Calculations on Li4(BH4)(NH2)3 (I213) with r²SCAN (remark: signs depend on the cell's orientation) yield a Pockels coefficient r41 of 0.11 pm/V. With r²SCAN, we obtain for Sc2Rh4ZnIn intermetallic (P4/mmm) a Rh–Zn nearest-neighbor distance of 2.70 Å, a Sc–Rh nearest-neighbor distance of 2.70 Å and a Rh–In nearest-neighbor distance of 2.75 Å.